crystal  symmetry  functional  result
MnBr2·2H2O  #12  r2SCAN+U+rVV10  magnetic moment 0.0 μB per atom
FePd2Cu  P4/mmm  EAM (force field)  volume 13 Å³ per atom